At the DFT-r2SCAN level, Y₂MgRh₄Ga₃ (space group No. 115) shows an energy above the hull (EAH) of 48 meV atom⁻¹, a cohesive energy of 4.83 eV atom⁻¹, an electronic DOS g(E_F) of 0.45 per eV per atom, a bare Sommerfeld coefficient of 10.5 mJ/(mol K²) and a density of 7.59 g/cm³.
According to r2SCAN+rVV10, Ag₆PaCl₁₂ (space group No. 148) has an energy above the hull (EAH) of 38 meV atom⁻¹, a cohesive energy of 3.30 eV atom⁻¹, an electronic DOS g(E_F) of 0.48 per eV per atom, a bare Sommerfeld coefficient of 21.3 mJ/(mol K²), a density of 4.67 g/cm³ and a spin-orbit-corrected formation energy per atom of -1.109 eV atom⁻¹.
At the PBEsol+DMFT level, Ti₂PSn (space group No. 194) shows a γ_el of 12.216 mJ/(mol K²).
According to PBEsol+DMFT, Li₄Co₃IrTe₈ (space group No. 166) has a γ_el of 14.32 mJ/(mol K²).
At the r2SCAN+U level, Y₂MoO₅ (space group No. 62) shows a vibrational entropy at 50 K of 4.8 J/(mol K), a vibrational entropy at 100 K of 27.2 J/(mol K), a vibrational entropy at 200 K of 87.2 J/(mol K), a vibrational entropy at 298 K of 142.4 J/(mol K), a vibrational entropy at 600 K of 264.0 J/(mol K) and a vibrational entropy at 1000 K of 361.6 J/(mol K).
At the PBEsol+DMFT level, AgNi₅ (space group No. 47) (on the lattice of AgCu5) shows a γ_el of 161.40 mJ/(mol K²).
According to DFT-r2SCAN, PdCu₂Au₆ (space group No. 12) has an energy above the hull (EAH) of 7 meV atom⁻¹, a cohesive energy of 3.67 eV atom⁻¹, an electronic DOS g(E_F) of 0.30 per eV per atom, a bare Sommerfeld coefficient of 6.39 mJ/(mol K²), a density of 16.4 g/cm³ and a spin-orbit-corrected formation energy per atom of -0.072 eV atom⁻¹.
At the DFT-r2SCAN level, HfNiGe (space group No. 62) shows an energy above the hull (EAH) of 37 meV atom⁻¹, a cohesive energy of 5.73 eV atom⁻¹, an electronic DOS g(E_F) of 0.12 per eV per atom, a bare Sommerfeld coefficient of 0.87 mJ/(mol K²), a density of 11.33 g/cm³ and a spin-orbit-corrected formation energy per atom of -0.765 eV atom⁻¹.
At the DFT-r2SCAN level, Pd₇AgGa₂ (space group No. 139) shows an energy above the hull (EAH) of 82 meV atom⁻¹, a cohesive energy of 4.06 eV atom⁻¹, an electronic DOS g(E_F) of 0.39 per eV per atom, a bare Sommerfeld coefficient of 9.2 mJ/(mol K²) and a density of 10.3 g/cm³.
According to DFT-r2SCAN, Ag-substituted PdAl₂ (3 of 7 Pd sites) has a volume change relative to the constituent elements of 11.2 %, a heat of formation (ΔH_form) of -0.374 eV/atom and an energy relative to competing phases of 0.020 eV/atom.
According to a learned potential, harmonic, on a structure that the potential relaxed and DFT didn't, OsSiTe (space group No. 31) (element: Te) has an edge ratio ν_high/ν_low of the lowest-lying vibrational band gap predicted by an ML potential (1 for a gapless spectrum) of 1.26, a zero-point energy from a machine-learned potential of 39.7 meV atom⁻¹, a vibrational contribution to the entropy at T = 298 K (ML potential) of 84.9 J/(mol K), a MLIP-predicted mean tellurium phonon frequency of 165 cm-1 and an rms displacement of Te along one axis at 298 K from a machine-learned potential of 0.057 angstrom.
At the PBEsol+DMFT level, NbVPt₂ (space group No. 123) shows a γ_el of 7.200 mJ/(mol K²).
At the DFT-r2SCAN level, SrAgScS₃ (space group No. 11) shows a heat capacity at 50 K and constant volume of 42.0 J/(mol K), a heat capacity at 100 K and constant volume of 90.0 J/(mol K), a heat capacity at 200 K and constant volume of 128.4 J/(mol K), a heat capacity at 298 K and constant volume of 139.2 J/(mol K), a heat capacity at 600 K and constant volume of 147.0 J/(mol K) and a heat capacity at 1000 K and constant volume of 148.8 J/(mol K).
According to PBEsol+DMFT, Cr₂Fe₃Co₂ (space group No. 8) has a γ_el of 102.48 mJ/(mol K²).
According to DFT-r2SCAN, Mn₂Pd₅Pt₅ (space group No. 12) has an energy above the hull (EAH) of 16 meV atom⁻¹, a cohesive energy of 4.93 eV atom⁻¹, an electronic DOS g(E_F) of 0.83 per eV per atom, a bare Sommerfeld coefficient of 23.5 mJ/(mol K²), a density of 14.97 g/cm³ and a spin-orbit-corrected formation energy per atom of -0.307 eV atom⁻¹.
According to r2SCAN+rVV10, GaGeOx glass (Ga:Ge = 75:25) (remark: a learned potential made the glass) has a vibrational entropy at 300 K of 2.26 k_B per atom and a zero-point energy of 73.7 meV atom⁻¹.